Computed values

crystal & space group & theory & result \\
\hline
Mo$_3$SCl$_7$ & P3m1 & r²SCAN+U+rVV10 & absolute value of eQV_zz/h at the sulfur nucleus 6.85 MHz; highest-frequency S NQR line 3.43 MHz \\
Y$_4$GaAlO & Cmcm & r2SCAN & product of resistivity and electron mean free path along the least favourable axis 82.6 ×10⁻¹⁶ Ω m² \\